{"formula": "rhombohedral Al2In3P4N", "sg": "R3m, no. 160", "xc": "r²SCAN", "cell volume V (hexagonal axes) [Å³]": 643.2, "number of atoms in the cell": 30}
{"formula": "hexagonal Ta2CSeS", "sg": "P63mc, no. 186", "xc": "r²SCAN+rVV10", "cell volume V (Z = 2) [Å³]": 164.0}